First-principles data

Within DFT-r2SCAN, Te2O5 (ditellurium pentoxide) in P21 is found to have a ferroelectric switching barrier (upper bound) of 621 meV per atom, an upper bound on the polar well depth of 61.2 meV per atom, an intrinsic coercive field E_c (upper bound) of 638 MV/cm and a nonpolar reference energy per atom above the polar state of 61.2 meV per atom.